First-principles data

Compound & Symmetry & Theory & Result \\
\hline
hexagonal Al$_{9}$Ru$_{2}$Sr & No. 191 & r2SCAN meta-GGA & distance to the convex hull 50 meV atom⁻¹; cohesive energy 4.34 eV per atom; density of states at the Fermi energy 0.35 per eV per atom; bare Sommerfeld coefficient 10.0 mJ/(mol K²); calculated density 3.90 g/cc \\
Ca6Sb3O2 & I4/mmm & r2SCAN+rVV10 & distance to the convex hull 85 meV atom⁻¹; cohesive energy 4.40 eV per atom; density of states at the Fermi energy 0.43 per eV per atom; bare Sommerfeld coefficient 11.1 mJ/(mol K²); calculated density 3.86 g/cc; formation energy with SOC -1.913 eV per atom \\
monoclinic Al$_{2}$InN$_{3}$ & No. 9 & r2SCAN meta-GGA & C$_{v}$(50 K) 9.6 J/(mol K); C$_{v}$(100 K) 29.4 J/(mol K); C$_{v}$(200 K) 69.6 J/(mol K); C$_{v}$(298 K) 99.0 J/(mol K); C$_{v}$(600 K) 133.2 J/(mol K); C$_{v}$(1000 K) 143.4 J/(mol K) \\
orthorhombic Ba$_{4}$Cu$_{3}$Ga & No. 25 & r2SCAN meta-GGA & distance to the convex hull 66 meV atom⁻¹; cohesive energy 2.92 eV per atom; density of states at the Fermi energy 0.87 per eV per atom; bare Sommerfeld coefficient 16.40 mJ/(mol K²); calculated density 5.18 g/cc \\